Within r²SCAN, CsTlPuO₄ (space group Imma) is found to have a formation enthalpy of -2.14 eV atom⁻¹.
Within r²SCAN, the (110) facet of CrMnAl (space group I4mm) (CrMnAl-terminated, with CrMnAl beneath) is found to have an isotropic part of the surface stress tensor (positive for tension) of 0.8 N/m.
Within r2SCAN+SOC, p-type carriers in LaAl₃(BO₃)₄ (space group R32) is found to have a thermopower S with 1e+18 carriers/cm³ at 300 K of 574 μV/K, a thermopower S with 1e+19 carriers/cm³ at 300 K of 377 μV/K, a thermopower S with 1e+20 carriers/cm³ at 300 K of 194 μV/K and a thermopower S with 1e+21 carriers/cm³ at 300 K of 78 μV/K.
The (111) facet of Mn₈N (space group Fm-3m) (16.5 Å thick film) was studied in PBEsol+DMFT, where its largest persistent d-electron local moment in the paramagnet equals 2.912 μ_B and its largest instantaneous d-shell magnetic moment equals 3.288 μ_B.
Sc₃HfAl₈ (space group R3m) was studied in r²SCAN, where its ħω_p (intraband, unscreened) equals 3.31 eV, its smallest principal Drude plasma energy ħω_p equals 2.88 eV, its lowest plasmon energy ħω_pl equals 15.37 eV, its solar absorptance αs (opaque) equals 40 %, its luminous transmittance of a 10 nm thick film equals 14 % and its spectral width of the indefinite-permittivity range equals 0.00 eV.
Within r²SCAN, α-FeP₄ (space group P2₁/c) is found to have a largest phonon frequency in the Brillouin zone of 529 cm-1, a mean phonon frequency of 340 cm-1, a TD derived from the average phonon frequency of 652 K, a widest phononic band gap of 8 cm-1, a zero-point energy of 63.2 meV atom⁻¹ and a specific heat capacity at constant volume cV (T = 298 K) of 0.551 J/g·K.
Within r2SCAN+SOC, p-type carriers in AsO₂ (space group Pnma) is found to have a thermopower S with 1e+18 carriers/cm³ at 600 K of 794 μV/K, a thermopower S with 1e+19 carriers/cm³ at 600 K of 595 μV/K, a thermopower S with 1e+20 carriers/cm³ at 600 K of 397 μV/K and a thermopower S with 1e+21 carriers/cm³ at 600 K of 199 μV/K.
MgGa(CN₂)₂(OH) (space group Cc) was studied in r2SCANh, where its theoretical electronic band gap equals 4.59 eV.